First-principles data

Formula; Symmetry; Theory; Ordinary refractive index at 589 nm; Refractive index n_c at 589 nm
NaTaTeO6; P-31c, #163; r2SCAN shifted to the HSE06 gap; 1.97; 1.80